| Compound | Symmetry | System | Method | Remark | Result |
|---|---|---|---|---|---|
| tetragonal HfRuPdSi2 | I-4m2 | - | r²SCAN | - | density of states within about 0.2 eV of the Fermi level 0.375 states/eV per atom; shear modulus (Hill average) 90.61 GPa; Young's modulus (Hill average) 236.1 GPa; elastic constant C11 298.0 GPa; elastic constant C12 154.1 GPa; elastic constant C13 135.2 GPa |
| TaS2 | - | 2D form, bilayer, one layer rotated by 180°, S directly above Ta | LDA | - | density of states within about 0.2 eV of the Fermi level 0.501 states/eV per atom |
| WC-type ZrTe | - | +2.4% [0001] uniaxial strain | GGA-PBEsol | doubtful | density of states within about 0.2 eV of the Fermi level 0.128 states/eV per atom |
| rhombohedral YSi2 | R-3m | constrained to the CaSi2 lattice | GGA-PBE | - | density of states within about 0.2 eV of the Fermi level 0.457 states/eV per atom; mean Fermi velocity 5.362 10⁵ m/s |
| cubic ReO3 | Pm-3m | - | GGA-PBE | - | density of states within about 0.2 eV of the Fermi level 0.217 states/eV per atom; mean Fermi velocity 8.745 10⁵ m/s |
| trigonal VSe2 | P-3m1 | 2D form, 4 layers thick | PBE+D3(BJ) | not the ground state | density of states within about 0.2 eV of the Fermi level 0.683 states/eV per atom; spin polarisation near the Fermi level -1.95 %; largest spin moment on one atom 0.351 μB |
| tetragonal NaAlSi | P4/nmm | external pressure of 6 GPa | WC | - | density of states within about 0.2 eV of the Fermi level 0.148 states/eV per atom |
| tetragonal Ti3SiCN3 | P4mm | - | GGA-PBEsol | - | density of states within about 0.2 eV of the Fermi level 0.296 states/eV per atom |